Rb3AgAu3 [Cmcm] was studied in r²SCAN, from the optical spectrum, where its plasma energy of the free electrons equals 3.06 eV.
Within r²SCAN, from the optical spectrum, CaCu3Ga2 [P6/mmm] is found to have a plasma energy of the free electrons of 5.73 eV.
B19 WIr [Pmma] was studied in r²SCAN, from the optical spectrum, where its plasma energy of the free electrons equals 6.69 eV.
SrNi4Sn2 [I4/mcm] was studied in r²SCAN+rVV10, from the optical spectrum, where its plasma energy of the free electrons equals 3.43 eV.
Sc4C2As [Cmcm] (wavelength: 633, thickness: 10) was studied in PBEsol, from the optical spectrum, where its plasma energy of the free electrons equals 1.84 eV.
Within r²SCAN, from the optical spectrum, In3O4 [Fd-3m] is found to have a plasma energy of the free electrons of 3.07 eV.